Computed values

At the r2SCAN level, TlHgVO5 (thallium mercury vanadium oxide) in C2/c, No. 15 shows a distance between the nearest vanadium and oxygen atoms of 1.70 angstrom, a distance between the nearest mercury and oxygen atoms of 2.07 angstrom and a distance between the nearest thallium and oxygen atoms of 2.12 angstrom.

At the r2SCAN level, the Sr-Au-Ga compound SrAuGa6 in P4/mmm, No. 123 shows an unscreened free-carrier plasma energy ħω_p of 5.67 eV, a minimum Drude plasma frequency over polarization directions of 3.72 eV, a lowest plasmon energy ħω_pl of 13.62 eV, a localized surface plasmon resonance quality factor −ε1/ε2 at 633 nm of 0.12, a solar energy absorption of an opaque layer of 35 % and a visible light transmittance of a 10 nm film of 22 %.

At the r2SCAN level, NaSbCl2F4 in P4_2/m, No. 84 shows a density-of-states mass of conduction electrons of 0.95 m_e, a 300 K effective density of conduction-band states NC of 2.3e+19 cm⁻³, an energy separation to the next conduction band of 0.15 eV, a valence-band hole effective mass of 6.5 m_e, a valence-band density-of-states effective mass of 11 m_e and an effective valence band density of states (300 K) of 9.7e+20 cm⁻³.

According to r2SCAN, CaB2C2 in I4/mcm, No. 140 (for T = 600 K) has a frequency at 50% cumulative lattice thermal conductivity of 317 cm-1 and a frequency at 90% cumulative lattice thermal conductivity of 744 cm-1.

According to DD-RSH-CAM, substitutional Nb on the Ti site in tetragonal lead(II) titanate in P4mm, No. 99 (remark: further charges may be stable) has a photoluminescence linewidth at room temperature for recombination of a valence-band hole with the defect in charge state 0 of 0.68 eV.

At the r2SCAN level, PtInTeO6 in P4_2nm, No. 102 shows a number of 5s electrons per tellurium atom in filled states of 1.1, a DOS-weighted average of E − EF over occupied Te 5s states of -10.63 eV, a number of 5p electrons per tellurium atom in filled states of 1.4, a DOS-weighted average of E − EF over occupied Te 5p states of -7.48 eV, a number of 2p electrons per oxygen atom in filled states of 4.8 and a DOS-weighted average of E − EF over occupied O 2p states of -4.91 eV.

According to r2SCAN, Hf6PdSb2 (hafnium palladium antimonide) in P-62m, No. 189 has an absorptive part of the interband relative permittivity at 0.5 eV of 26, an absorptive part of the interband relative permittivity at 0.75 eV of 31, an absorptive part of the interband relative permittivity at 1 eV of 25, an absorptive part of the interband relative permittivity at 1.25 eV of 29, an absorptive part of the interband relative permittivity at 1.5 eV of 31 and an absorptive part of the interband relative permittivity at 2 eV of 20.

At the r2SCAN level, Cr2TiN2H in P-3m1 shows a maximum local moment m_max of 2.31 Bohr magnetons, a magnetic polarization J of 0.00 T, a magnitude of the spin polarization at the Fermi level of 0.00 % and an energetic preference for ferromagnetism over the lowest-lying alternative ordering of -35 meV per magnetic atom.

At the r2SCAN level, Dy4Rh7Ge6 in Im-3m shows a colour parameter L* of 79, a CIELAB a* of -1, a CIELAB b* (+ yellow, − blue) of 9 and a CIELAB chroma of 9.

At the TM level, Ag3VTe4 (silver vanadium telluride) in P-43m, No. 215 shows an enthalpy of formation of -0.1 eV atom⁻¹.

According to r²SCAN+U, MnP2O7 in P2_1, No. 4 (for T = 600 K) has a lattice thermal conductivity κL of an individual 100 nm crystallite along the a axis of 2.9 W/m-K, a lattice thermal conductivity along the b axis within a single 100 nm grain of 1.9 W/m-K and a lattice contribution to the thermal conductivity along c within one grain of size 100 nm of 2.3 W/m-K.

According to r²SCAN + SOC, electrons in GaAl4Sb5 in Imm2 has a Seebeck coefficient α for a doping density of 1e+18/cm³ at 600 K of -589 uV/K, a Seebeck coefficient α for a doping density of 1e+19/cm³ at 600 K of -394 uV/K, a Seebeck coefficient α for a doping density of 1e+20/cm³ at 600 K of -215 uV/K and a Seebeck coefficient α for a doping density of 1e+21/cm³ at 600 K of -88 uV/K.

According to r2SCAN, the Zn-Ga-Al compound Zn4GaAl in Pmmm, No. 47 has an enthalpy of formation of 0.1 eV atom⁻¹.

At the r2SCAN level, AcCrO4Br in C2/m, No. 12 shows a main component Vzz of the EFG tensor at Cr of 3.08 ×10²¹ V/m², a quadrupole asymmetry parameter for chromium of 0.23, a magnitude of e²qQ/h at the Cr site of 11.2 MHz, a Cr NQR frequency ν_NQR (highest line) of 5.64 MHz, a main component Vzz of the EFG tensor at Ac of 2.52 ×10²¹ V/m² and a quadrupole asymmetry parameter for actinium of 0.34.

According to r2SCAN, the (11-20) surface of ScZrP2 in R-3m (7.4 Å film) has an E_vac − EF of 4.0 eV.

At the r2SCAN level, YSc3(BO3)4 in P-1, No. 2 shows a bulk modulus B0 of 168 GPa.

According to PBE0, substitutional In on the Ga site paired with substitutional Hf on the Ga site in beta-gallium sesquioxide has a binding energy Eb for (Hf_{Ga}–In_{Ga})^{•} from Hf_{Ga}^{•} + In_{Ga}^{×} (energy cost of separating the pair) of 0.00 eV.

According to r2SCAN, the Mg-Rh-In compound MgRh3In2 in P-3m1, No. 164 has a number of 4d electrons per rhodium atom in filled states of 8.6, a DOS-weighted average of E − EF over occupied Rh 4d states of -2.15 eV, a number of 5s electrons per indium atom in filled states of 1.1, a DOS-weighted average of E − EF over occupied In 5s states of -6.51 eV, a number of 5p electrons per indium atom in filled states of 2.2 and a DOS-weighted average of E − EF over occupied In 5p states of -3.55 eV.

According to r²SCAN+rVV10, P4/nmm BaHfN2(001) on Pm-3m BaZrO3(100) has an interfacial work of separation of 2.97 J/m^2, a minimum atom–atom distance between film and substrate of 2.20 angstrom and an interface dipole (ID) of -2.06 eV.

According to r²SCAN+rVV10, Ti9Se2 (010) grown on SrN2O6 (100) (remark: this method failed a lab check: work of separation) has an interfacial work of separation of 3.81 J/m^2.

At the r2SCAN level, TiFeCo2 in Fm-3m shows a local magnetic moment on Ti of -0.33 Bohr magnetons, a local magnetic moment on Fe of 3.17 Bohr magnetons and a local magnetic moment on Co of 1.68 Bohr magnetons.

At the r2SCAN level, CuZnF5 in C2/c shows a magnitude of e²qQ/h at the Zn site of 16.4 MHz and a Zn NQR frequency ν_NQR (highest line) of 4.77 MHz.

At the r²SCAN+rVV10 shifted to the HSE06 gap level, Li2SrPuCl8 (lithium strontium plutonium chloride) in P2/m, No. 10 shows a principal refractive index at 589 nm (42° from a) of 1.77, a n (E ∥ b, λ = 589 nm) of 1.82 and a refractive index at 589 nm at 38° to the c axis of 1.92.

According to r²SCAN+rVV10, Ta2C (0001) grown on BaMg2Sb2 (0001) has a minimum atom–atom distance between film and substrate of 2.87 angstrom and an interface dipole (ID) of 1.90 eV.

According to r²SCAN+rVV10, HoMg (100) grown on CaGe2O5 (010) has a minimum atom–atom distance between film and substrate of 2.09 angstrom and an interface dipole (ID) of -1.44 eV.

At the r²SCAN with HSE06 band edges level, Er on Ca's site in Ba2CaC6O6N6 in R-3 (in equilibrium with the phases into which the crystal would decompose) shows a ΔEf(q = +1) with the Fermi energy at the VBM of -2.55 eV, a ΔEf(q = -1) with the Fermi energy at the VBM of 7.60 eV, a ΔEf(q = -2) with the Fermi energy at the VBM of 13.29 eV and a ΔEf(q = -3) with the Fermi energy at the VBM of 18.98 eV.

At the r2SCAN level, the Rh-Ag-Zn compound Rh5AgZn6 in Immm, No. 71 shows a mean E_vac for a set of vacancies of 1.31 eV.

At the PBEsol level, antiperovskite Ba3SnO in Pm-3m, No. 221 shows a bulk modulus B0 of 42 GPa.

At the r²SCAN+rVV10 level, Ba2Cd3Bi4 in Cmce shows a bulk modulus B0 of 41 GPa.

At the r2SCAN level, the Ca-Pt-Al-Sn compound Ca2Pt4Al3Sn in P-4m2, No. 115 shows a calculated VBM–CBM gap of 0.0 eV.

According to r²SCAN+rVV10, LaBiPdS5 in Pc has a theoretical density of 5.82 g/cm3, an energy above the lowest-energy combination of other phases of 52 meV per atom and a cohesive energy per atom of 4.36 eV atom⁻¹.

At the r²SCAN+rVV10 level, Ge3N4 (10-10) grown on CsPbF3 (110) shows an interfacial work of separation of 0.86 J/m^2, a minimum atom–atom distance between film and substrate of 1.78 angstrom and an interface dipole (ID) of 1.15 eV.